Simulation summary

Formula	Space group	Case	Theory	Remark	Result	expt.
NaLaIn2I6	R3	-	PET-OMAD-S (machine-learned potential)	-	lowest zone-center optical phonon frequency (negative if imaginary) -42.00 1/cm	-
wurtzite ZnS	P63mc	(10-10) surface	r²SCAN+rVV10	-	surface electron affinity χ from a semilocal functional 3.57 eV; E_vac − E_VBM (semilocal DFT) 6.35 eV	ZnS (phase not stated): surface electron affinity = 3.9 eV (300 K), surface ionisation energy = 7.5 eV (photothreshold)
Zr2As	P-62m	lattice fixed to that of Ti2As	DFT-r2SCAN	doubtful: the average over energy may be far from the value at the Fermi level itself, and can even change the other way	density of states N(E) averaged over approximately E_F ± 0.2 eV 0.586 states/eV per atom	-
RaPd2Sb	Pnma	-	DFT-r2SCAN	-	magnetic moment per atom 0.0 Bohr magnetons per atom	-
Mg2CdSeS2	Cmc21	N on S's site	r²SCAN+rVV10 with HSE06 band edges	-	300 K emission peak width (FWHM) for capture of a CBM electron by the 0 charge state 0.41 eV	-
Ba4SbSe2	I41/amd	-	r²SCAN+rVV10	-	magnetic moment per atom 0.1 Bohr magnetons per atom	-
SrLa2RhO6	P21/c	-	DFT-r2SCAN	-	m_h* along b 2.2 m_e; hole effective mass at 24 degrees from the direction perpendicular to the bc plane 2.4 m_e; m_h* at 4° from [10−1] 4.4 m_e	-
Fm-3m TaN(100) on P63/mmc LaSeF(0001)	-	-	r²SCAN+rVV10 with HSE06 band edges	this method failed a lab check: a barrier's change between two metals on one substrate	Schottky barrier Φ_n -0.18 eV; Schottky barrier Φ_p 2.62 eV	-
Ni3Bi	Pm-3m	-	PET-OMat-S (machine-learned potential)	-	atomic volume 14 Å³ per atom	-
CaZr2Ni9	R-3m	-	DFT-r2SCAN	-	zz component of the Ca electric-field-gradient tensor in its principal axis system 2.32 ×10²¹ V/m²; η of the EFG at Ca 0.00; Ca quadrupolar coupling magnitude 2.29 MHz; highest Ca NQR frequency 0.490 MHz; zz component of the Zr electric-field-gradient tensor in its principal axis system 2.95 ×10²¹ V/m²; η of the EFG at Zr 0.00	-
CaLaPTe	R3m	-	r²SCAN and r²SCAN+rVV10	signs depend on the cell's orientation	lattice-mediated part of the Pockels coefficient r51 -1.78 pm/V; lattice-mediated part of the Pockels coefficient r13 -1.54 pm/V; lattice-mediated part of the Pockels coefficient r22 0.18 pm/V; lattice-mediated part of the Pockels coefficient r33 -1.87 pm/V	-
K3Na4Hg4	Immm	-	DFT-r2SCAN	-	plasma energy 2.39 eV; r.m.s. Fermi speed 4.58 ×10⁵ m/s; interconnect figure of merit ρλ 42.6 ×10⁻¹⁶ Ω m²; lowest free-carrier plasma energy 1.69 eV; highest plasma frequency ω_p in any direction 2.70 eV; ρ_0λ along the best axis 34.4 ×10⁻¹⁶ Ω m²	-
Ag2NpSe3	P31m	-	r²SCAN+rVV10	-	maximum spin moment within an atomic sphere 3.08 Bohr magnetons; energy difference E_non-AM − E_AM between the most stable non-altermagnetic and altermagnetic orders -3.7 meV per magnetic atom	-
C4H11GaN2S2	P21/c	-	DFT-HSE06	-	calculated min. direct gap 5.01 eV; calculated electronic band gap E_g with SOC included 4.88 eV	-
MgIr5Ga4	P4/mmm	-	DFT-r2SCAN	-	CIELAB lightness 74; CIELAB a* 2; CIE 1976 b* coordinate 2; C* (CIELAB color) 3	-
W5Si3-type pentavanadium trisilicide	-	-	DFT-r2SCAN	-	magnetic moment per atom 0.0 Bohr magnetons per atom	-